DFT results

- Ca3PN (Pm-3m): r2SCAN electronic part of the relative permittivity (εel) 7.35, ε_ion 34.4, optical index n 2.71, optical anisotropy Δn 0.000, sub-bandgap reflectance 0.213, electronic polarizability 16.8 Å³ per formula unit
- SrCu3O4 (Cmmm): r²SCAN and HSE06 electronic part of the relative permittivity (εel) 4.38, ε_ion 4.79, optical index n 2.09, optical anisotropy Δn 0.508, sub-bandgap reflectance 0.125, electronic polarizability 13.4 Å³ per formula unit